At the r2SCAN level, Al$_2$Fe$_5$W [I4/mmm] shows a shear modulus of 66.8 GPa, a Young's modulus of 172 GPa, a Poisson ratio of 0.29, a density of 8.48 g/cm³, a hydrostatic bulk modulus of 131 GPa and a universal anisotropy index of 3.4.

According to r2SCAN, WO3 [P21/c] has a shear modulus of 55.9 GPa, a Young's modulus of 133 GPa, a Poisson ratio of 0.19, a density of 7.03 g/cm³, a hydrostatic bulk modulus of 68.3 GPa and a universal anisotropy index of 0.72. In the lab, WO3 (triclinic, P-1) shows a density of 7.16 g/cm³.

According to r2SCAN, DyRuAsO [P4/nmm] has a shear modulus of 53.1 GPa, a Young's modulus of 139 GPa, a Poisson ratio of 0.30, a density of 9.07 g/cm³, a hydrostatic bulk modulus of 112 GPa and a universal anisotropy index of 0.95.

At the r2SCAN level, RuCrVNb [P4mm] shows a shear modulus of 89.0 GPa, a Young's modulus of 228 GPa, a Poisson ratio of 0.28, a density of 8.76 g/cm³, a hydrostatic bulk modulus of 173 GPa and a universal anisotropy index of 0.56.

According to r2SCAN, Ni$_3$Ca$_2$Sr$_2$C$_5$ [C2/m] has a shear modulus of 31.0 GPa, a Young's modulus of 82.4 GPa, a Poisson ratio of 0.33, a density of 4.08 g/cm³, a hydrostatic bulk modulus of 79.0 GPa and a universal anisotropy index of 3.1.

At the r2SCAN level, Al$_4$Cu$_5$Ni [R$\bar{3}$m] shows a shear modulus of 56 GPa and a Young's modulus of 148 GPa.

According to r2SCAN, IrZrSi [P$\bar{6}$2m] has a shear modulus of 118 GPa, a Young's modulus of 300 GPa, a Poisson ratio of 0.27, a density of 10.8 g/cm³, a hydrostatic bulk modulus of 221 GPa and a universal anisotropy index of 0.02.

According to r2SCAN, Al$_4$FeZr [Pmma] has a shear modulus of 71.8 GPa, a Young's modulus of 178 GPa, a Poisson ratio of 0.24, a density of 4.46 g/cm³, a hydrostatic bulk modulus of 113 GPa and a universal anisotropy index of 0.39.

According to r2SCAN, Ta$_3$NiS$_6$ [P6$_3$22] has a shear modulus of 67.0 GPa, a Young's modulus of 162 GPa, a Poisson ratio of 0.21, a density of 7.61 g/cm³, a hydrostatic bulk modulus of 88.6 GPa and a universal anisotropy index of 0.43.

According to r2SCAN, Al$_6$PtBa [P4/mmm] has a shear modulus of 49.9 GPa, a Young's modulus of 124 GPa, a Poisson ratio of 0.24, a density of 4.95 g/cm³, a hydrostatic bulk modulus of 79.2 GPa and a universal anisotropy index of 0.10.

At the r²SCAN+U level, Ba2MoF7 [P1] shows a shear modulus of 21.7 GPa, a Young's modulus of 57.6 GPa, a Poisson ratio of 0.33, a density of 5.16 g/cm³, a hydrostatic bulk modulus of 54.0 GPa and a universal anisotropy index of 0.96.

According to r²SCAN+rVV10, RbCs$_6$SiAs$_7$S$_{15}$ [P$\bar{1}$] has a shear modulus of 6 GPa and a Young's modulus of 15 GPa.

At the r2SCAN level, cubic Laves phase Al$_2$Er shows a shear modulus of 70.0 GPa, a Young's modulus of 166 GPa, a Poisson ratio of 0.19, a density of 6.24 g/cm³, a hydrostatic bulk modulus of 89.2 GPa and a universal anisotropy index of 0.06. Experimentally, Al2Er (Fd-3m) has a density of 6.203 g/cm³ (X-ray density).

At the r2SCAN level, GaRhCoFe [F$\bar{4}$3m] shows a shear modulus of 86.0 GPa, a Young's modulus of 226 GPa, a Poisson ratio of 0.32, a density of 9.47 g/cm³, a hydrostatic bulk modulus of 205 GPa and a universal anisotropy index of 1.2.

According to r²SCAN+rVV10, NbHTe2 [R3m] has a shear modulus of 28.6 GPa, a Young's modulus of 70.1 GPa, a Poisson ratio of 0.23, a density of 7.04 g/cm³, a hydrostatic bulk modulus of 33.0 GPa and a universal anisotropy index of 3.7.

According to r2SCAN, Ba4Ag3In [Pmm2] has a shear modulus of 9.7 GPa, a Young's modulus of 25.5 GPa, a Poisson ratio of 0.31, a density of 5.45 g/cm³, a hydrostatic bulk modulus of 22.3 GPa and a universal anisotropy index of 0.38.